DFT results

Task: estimate the r2SCAN result for La3Ni4Ge4 (Immm).
Answer: cell volume 425.3 Å³, number of formula units Z 2 and volume per atom 19.33 Å³